Calculations on Pt4Pd4Sb (I4/mmm) with r2SCAN yield a colour CIELAB (L*) of 85, a colour CIELAB (a*) of 0.00, a colour CIELAB (b*) of 4 and a colour CIELAB (C*) of 4.

With r2SCAN+rVV10, we obtain for Bi3Pd2Sr3 (Cmcm) a colour CIELAB (L*) of 69, a colour CIELAB (a*) of 6, a colour CIELAB (b*) of -4 and a colour CIELAB (C*) of 7.

With r2SCAN, we obtain for Al3Au9Sr (C2/m) a colour CIELAB (L*) of 86, a colour CIELAB (a*) of 0.00, a colour CIELAB (b*) of 6 and a colour CIELAB (C*) of 6.

With r2SCAN, we obtain for Mg3In2Ga2 (P-1) a colour CIELAB (L*) of 93, a colour CIELAB (a*) of 0.00, a colour CIELAB (b*) of -1 and a colour CIELAB (C*) of 1.

Calculations on NiMn3 (P63/mmc) with r2SCAN yield a colour CIELAB (L*) of 79, a colour CIELAB (a*) of 1, a colour CIELAB (b*) of -2 and a colour CIELAB (C*) of 2.

Calculations on BaPdZn2Ga (Imm2) with r2SCAN yield a colour CIELAB (L*) of 82, a colour CIELAB (a*) of 3, a colour CIELAB (b*) of 6 and a colour CIELAB (C*) of 6.

Calculations on SrPt2Ge2 (I4/mmm) with r2SCAN yield a colour CIELAB (L*) of 78, a colour CIELAB (a*) of 5, a colour CIELAB (b*) of 17 and a colour CIELAB (C*) of 18.

With r2SCAN, we obtain for Ti4Ni2C (Fd-3m) a colour CIELAB (L*) of 76, a colour CIELAB (a*) of -2, a colour CIELAB (b*) of -9 and a colour CIELAB (C*) of 9.

With r2SCAN, we obtain for Zn9Pd2Zr3 (Immm) a colour CIELAB (L*) of 79, a colour CIELAB (a*) of -2, a colour CIELAB (b*) of 8 and a colour CIELAB (C*) of 9.

Calculations on Pd5Ca2As2 (P4/mmm) with r2SCAN yield a colour CIELAB (L*) of 79, a colour CIELAB (a*) of -1, a colour CIELAB (b*) of 5 and a colour CIELAB (C*) of 5.

With r2SCAN, we obtain for ZnTiSc2 (P4/mmm) a colour CIELAB (L*) of 76, a colour CIELAB (a*) of -1, a colour CIELAB (b*) of 4 and a colour CIELAB (C*) of 4.

Calculations on OsErB2 (Pnma) with r2SCAN yield a colour CIELAB (L*) of 74, a colour CIELAB (a*) of 0.00, a colour CIELAB (b*) of 2 and a colour CIELAB (C*) of 2.